crystal & symmetry & case & theory & remark & result & measured \\
\hline
Zr3CrAl3Ge2 & P-62m & - & r2SCAN meta-GGA & - & Bader volume averaged over Zr sites 15.8 Å^3; Bader volume averaged over Cr sites 20.6 Å^3; Bader volume averaged over Al sites 12.4 Å^3; Bader volume averaged over Ge sites 26.0 Å^3 & - \\
Sc2O3 & - & B_i diffusion, bixbyite, q=+3 & RPA+ on r²SCAN's orbitals & this method missed its lab check & Em (3D) 2.27 eV & - \\
FeNiRh4In2 & P4/mmm & - & r2SCAN meta-GGA & - & calculated energy band gap 0.0 eV & - \\
Zr3Cu4Si6 & I4/mmm & (001) surface, ending in Si over Zr & r2SCAN meta-GGA & - & workfunction 4.2 eV & - \\
Na2UTaO6 & P4mm & - & HSE06 hybrid DFT & - & max abs(m) in U atomic spheres 0.87 Bohr magnetons & - \\
Mg3Si4O10(O2) & P-1 & - & r²SCAN+rVV10 & - & shear modulus 33 GPa; Young's modulus E 85 GPa & - \\
Fm-3m TaN(100) on P4/mbm RbAlF4(001) & - & - & r²SCAN+rVV10 & this method failed a lab check: work of separation & work of separation 0.230 J m-2 & - \\
RhAs2O6 & C2/m & - & r²SCAN shifted to the HSE06 gap & - & calculated absorption onset relative to the band gap 0.43 eV; lowest photon energy with direct absorption coefficient α_dir ≥ 10 μm⁻¹ 3.52 eV; absorption coefficient at 589 nm from direct transitions 0.00 per μm; maximum theoretical PV efficiency for a 0.5-micrometer-thick absorber (direct absorption only) 7.7 % & - \\
Re6IrPd & P-6m2 & - & r2SCAN meta-GGA & - & volume 15 Å^3/atom & - \\
InSbO4 & Cmmm & - & r2SCAN meta-GGA & - & E_above_hull 24 meV/atom; cohesive energy (E_coh) 4.42 eV/atom; density ρ 6.76 g/cm³; energy of formation including the spin-orbit interaction -1.691 eV/atom & InSbO4 (monoclinic): density 6.89 g/cm³ \\
CaMgSe2 & P4/mmm & - & r2SCAN meta-GGA & - & E_above_hull 71 meV/atom; cohesive energy (E_coh) 4.04 eV/atom; density ρ 3.92 g/cm³ & - \\
P63/mmc Ti2InN(0001) on Imma Zn2SnO4(101) [spinel (111)] & - & - & r²SCAN+rVV10 with HSE06 band edges & this method failed a lab check: a barrier's change between two metals on one substrate & barrier height ΦBn -0.560 eV; barrier height ΦBp 3.38 eV & - \\
Ta5Ru & C2/m & (100) surface, 9.7 Å film & SCAN+rVV10 & doubtful: it includes the strain energy of another functional's geometry & γ_surf 3.5 J m-2 & - \\
Sr3As2 & P-3m1 & - & r²SCAN+rVV10 & - & valence-band separation Ev1 − Ev2 0.92 eV & - \\
ZrFe & Cmcm & - & r2SCAN meta-GGA & - & net magnetic moment μ 0.0 μB/atom & - \\
PrNiSi2 & Cmcm & - & r2SCAN meta-GGA & - & Drude plasma energy ħΩ_p 4.55 eV; rms electron group velocity at EF 5.76 ×10⁵ m/s; product of resistivity and mean free path 14.8 ×10⁻¹⁶ Ω m²; lowest Drude plasma frequency 3.52 eV; maximum plasma frequency 5.14 eV; product of resistivity and electron mean free path along the most favourable axis 12.1 ×10⁻¹⁶ Ω m² & - \\
Y3Si2O6Cl5 & C2/m & - & HSE06 hybrid DFT & - & calculated direct band gap 6.19 eV; calculated Eg^SOC 6.13 eV & - \\
SrCaCoN2 & C2/m & (31-2) surface & r2SCAN meta-GGA & - & γ_surf 0.8 J m-2 & - \\
Y2Sc2BBr5 & C2/m & - & r2SCAN meta-GGA & - & unit-cell edge length a 17.31 Å; lattice parameter b 3.811 Å; c lattice constant 8.116 Å & - \\
YbI2 & P-3m1 & - & r²SCAN+rVV10 & - & E_above_hull 0.0 meV/atom; cohesive energy (E_coh) 3.46 eV/atom; density ρ 6.05 g/cm³; energy of formation including the spin-orbit interaction -1.687 eV/atom & density 5.8 g/cm³ (hexagonal) \\
YLuBi2 & P4/mmm & - & HSE06 hybrid DFT & - & mean density of states in a window of roughly ±0.2 eV centred on EF 0.086 states/eV per atom & - \\
BSF & P2_1/m & - & r²SCAN+rVV10 & - & elastic constant C44 2.5 GPa; elastic constant C55 3.1 GPa; elastic constant C66 11.0 GPa; elastic constant C15 2.0 GPa; elastic constant C25 0.5 GPa; elastic constant C35 -2.1 GPa & - \\
Na2USnCl8 & P2/m & - & r²SCAN+U & - & fully spin-polarised energy range at the top of the valence band 0.04 eV; opposite-spin CBM relative to the overall CBM 1.05 eV & - \\
Ba2ScSbO6 & Fm-3m & N-for-O substitution & r²SCAN with HSE06 band edges & - & no-phonon line energy for electron trapping by the defect in charge state 0 3.16 eV & - \\